According to PET-MAD-S 1.6 (machine-learned potential), Hf3ZrC2Sn2 in P3m1 has a unit cell volume of 140.3 Å³, a number of formula units Z of 1 and a volume per atom of 17.54 Å³.

According to r2SCAN, Cu2 Pd1 Pt2 in #65 has a unit-cell volume (Z = 2) of 140.3 Å³.

At the PBEsol level, Co1 In2 in #15 shows a volume of the conventional unit cell (Z = 8) of 422.8 Å³.

According to PBEsol, ordered Cd0.8Mg0.2O in #87 has a cell volume V of 247.7 Å³ and a number of atoms in the cell of 20.